Computed values

Crystal & Space group & Functional & m_e* (lightest direction) [m_0] & Electron effective mass along the heaviest direction [m_0] & Electron density-of-states effective mass [m_0] & Conduction-band effective DOS at 300 K [per cm³] & Hole effective mass m_h* [m_0] & Hole effective mass along the lightest direction [m_0] \\
\hline
hexagonal GeSb2Te4 & R-3m & HSE06 + SOC & 0.069 & 1.0 & 0.14 & 1.3e+18 & 0.086 & 0.060 \\